Simulation summary

Task: estimate the r2SCAN meta-GGA result for cubic ScTiZn2 (Fm-3m).
Answer: partial DOS of Sc 3d states at EF per eV and Sc atom 0.58, partial DOS of Ti 3d states at EF per eV and Ti atom 0.79 and partial DOS of Zn 3d states at EF per eV and Zn atom 0.010

Q: What does r2SCAN+rVV10 give for the MgAl2C2 (0001)/SrBi2O4 (100) interface?
A: The work per unit area to separate the interface into two free surfaces is 0.48 J/m², the closest atomic contact across the interface is 1.90 Å and the interface dipole is 1.72 eV.